Crystal  Symmetry  Theory  Net magnetic moment [μB per formula unit]
Cd3Te2Br2  P-4m2  r²SCAN+rVV10  0.00
Tc<sub>3</sub>N  P6<sub>3</sub>22  r²SCAN  0.00